Calculated properties

[r2SCAN] Ra3Ni2H12 [P-3m1]: Bader volume averaged over Ra sites = 31.0 Å3, Bader volume averaged over Ni sites = 11.4 Å3, Bader volume averaged over H sites = 9.5 Å3
[r2SCAN] Ti6Co2Ni [Fmmm, #69]: Co-site Vzz = -2.05 ×10²¹ V/m², asymmetry parameter of the electric field gradient at Co = 0.10, absolute value of the nuclear quadrupole coupling constant of cobalt = 20.9 MHz, highest pure quadrupole resonance frequency of cobalt = 4.47 MHz, Ni-site Vzz = 0.38 ×10²¹ V/m², asymmetry parameter of the electric field gradient at Ni = 0.62
[HSE06+BSE] InBrI2 [P-1, #2]: exciton binding energy (lowest direct state) = 1.102 eV
[r2SCAN+rVV10] Cu2ZnSnTe3Se [Cm, #8]: DOS at the Fermi level (SOC included) = 0.02 per eV per atom
[r2SCAN] calcium chloride hydroxide [P6_3mc, #186], (10-10) surface plane, terminated by half a plane of O2H2 over CaCl: occupied surface-state energy referenced to the valence band top = 0.78 eV, average surface stress (fxx + fyy)/2 (positive in tension) = 0.5 N/m
[r2SCAN] Sr4N2S [Cmcm]: vibrational Helmholtz free energy at 50 K = 34 meV atom⁻¹, vibrational Helmholtz free energy at 100 K = 30 meV atom⁻¹, vibrational Helmholtz free energy at 200 K = 11 meV atom⁻¹, vibrational Helmholtz free energy at 298 K = -18 meV atom⁻¹, vibrational Helmholtz free energy at 600 K = -149 meV atom⁻¹, vibrational Helmholtz free energy at 1000 K = -382 meV atom⁻¹
[r2SCAN] CaGd2S2F4 [I4/mmm, #139]: conduction-band effective mass parallel to the ab plane = 0.45 m_0, electron effective mass along c = 2.7 m_0
[r2SCAN + SOC] Ba5Sb2O2 [P4/mmm, #123], holes (remark: The undoped crystal's own electrons and holes change the coefficient by 10 μV/K or more up to 10¹⁸ per cm³ at 600 K and up to 10¹⁹ at 900 K, and the second set's often at heavier doping and lower temperature too. Those values hang on the gap, and on giving electrons and holes the same relaxation time. r2SCAN usually makes a gap too narrow. HSE06 gives these bands a gap of 0.68 eV): maximum power factor divided by relaxation time at 300 K with a Seebeck coefficient magnitude of at least 100 μV/K = 2.5 ×10¹⁰ W/(m K² s)